Simulation summary

[r²SCAN] Ba₃Ag₂Au₃ in Cmcm, #63: density of states at the Fermi level with spin-orbit coupling = 0.41 per eV per atom
[r²SCAN] PdPt₇Si₂ in I4/mmm, #139: density of states at the Fermi level with spin-orbit coupling = 0.46 per eV per atom
[r²SCAN] YbAg in Pm-3m: density of states at the Fermi level with spin-orbit coupling = 1.82 per eV per atom
[r²SCAN] CoNi₇Pt₄ in P-1, #2: density of states at the Fermi level with spin-orbit coupling = 0.92 per eV per atom, atomisation energy per atom including spin-orbit effects = 4.85 eV atom⁻¹
[r²SCAN] HfNbRu₂ in Fm-3m, #225: density of states at the Fermi level with spin-orbit coupling = 0.77 per eV per atom, atomisation energy per atom including spin-orbit effects = 6.68 eV atom⁻¹
[r²SCAN] PaTcH₅ in Immm, #71: density of states at the Fermi level with spin-orbit coupling = 0.24 per eV per atom
[r²SCAN] Li2Sr3Tl in P-3m1: density of states at the Fermi level with spin-orbit coupling = 0.74 per eV per atom
[r²SCAN] PuZn₂P₂ in P-3m1, #164: density of states at the Fermi level with spin-orbit coupling = 0.15 per eV per atom
[r²SCAN] Y₂Pt₃InAl₄ in P-4m2, #115: density of states at the Fermi level with spin-orbit coupling = 0.50 per eV per atom
[r2SCAN+rVV10] CoTeS in P3m1, #156: density of states at the Fermi level with spin-orbit coupling = 0.47 per eV per atom
[r²SCAN] NaIr₂P₂ in I4/mmm, #139: density of states at the Fermi level with spin-orbit coupling = 0.22 per eV per atom, atomisation energy per atom including spin-orbit effects = 4.73 eV atom⁻¹
[r2SCAN+rVV10] Rb2Cu2CrTe4 in C2/m: density of states at the Fermi level with spin-orbit coupling = 0.29 per eV per atom